## CoSi [P63/mmc]
MS-B86bl results
remark: doubtful: it includes the strain energy of another functional's geometry
relative energy E_rel (reference: P213 structure): 291.1 meV atom⁻¹